Computed values

According to r²SCAN+rVV10, AlMn3Te6 in Pm has an enthalpy of formation of -0.46 eV per atom.
At the r²SCAN level, a dilute Ga solute in Ti4GeSi7 in P-1 (remark: it replaces Ge; with a chemical potential of 0.0 eV for the replaced atom) shows a solution energy relative to the elemental solute of -0.33 eV.
According to r²SCAN, Bi2Ge2O7 in Ima2 (no spin) has a calculated density of 8.36 g/cm^3 and a cohesion energy of 4.49 eV per atom.
At the r²SCAN+rVV10 level, C16H12Br2CuN4 in P-1 shows an atomic volume of 10.8 A^3/atom.
According to GGA-PBEsol, Al3Ga2InAs6 in P3m1 has a calculated band gap of 0.54 eV.
At the GGA-PBEsol level, LaTeF in P-6m2 shows a lowest optical phonon frequency at Γ (imaginary shown as negative) of 113.7 cm^-1, a directionally averaged lattice thermal conductivity κ_L at 300 K of 6.197 W m-1 K-1, a κ_L perpendicular to c at 300 K of 5.798 W m-1 K-1, a phonon thermal conductivity along the c-axis at 300 K of 6.995 W m-1 K-1 and a κ_l,avg (300 K, no isotope scattering) of 6.391 W m-1 K-1.
At the r²SCAN level, Li2SeO4·H2O in P21 shows a largest piezoelectric energy harvesting (PEH) figure of merit of 4.4 GPa.
At the r²SCAN level, Heusler MnRu2Ge shows a Ru RMS displacement per axis at 298 K of 0.058 Å, a Mn RMS displacement per axis at 298 K of 0.058 Å and a Ge RMS displacement per axis at 298 K of 0.062 Å.
According to r²SCAN, Ga4Ag3MgSr2 in P-4m2 has an ε″ (interband, 3 eV) of 7.4 and an ε″ (interband, 5 eV) of 4.3.
According to r²SCAN shifted to the HSE06 gap, CoBaKH6 in F-43m has a direct absorption edge (α = 10 μm⁻¹) of 5.86 eV, an α_dir(589 nm) of 0.00 per μm and an ideal PCE at 0.5 μm absorber thickness (direct transitions only) of 0.0 %.
At the r²SCAN+rVV10 level, a film of γ-Mg2GeO4(110) on cubic GeTe(110) shows a W_sep of 1.42 J/m², a minimum distance across the interface d_min of 1.83 Å and an interface dipole of 0.497 eV.
At the r²SCAN level, AlZnPd2La in P4/nmm shows an ε″ (interband, 3 eV) of 6.8 and an ε″ (interband, 5 eV) of 5.1.